First-principles data

Compound & Space group & Method & Optimised power factor S²σ for hole doping (directional mean, model calibrated on full matrix elements) [μW/(cm K²)] \\
\hline
tetragonal Zn$_{2}$SeS & P$\bar{4}$m2 & a model fitted to full electron-phonon transport (PBEsol, on bands fitted to HSE06's, with spin-orbit coupling) & 7.3 \\
tetragonal Cs$_{2}$BaBr$_{4}$ & I$\bar{4}$2d & a model fitted to full electron-phonon transport (PBEsol, on bands fitted to HSE06's, with spin-orbit coupling) & 0.8 \\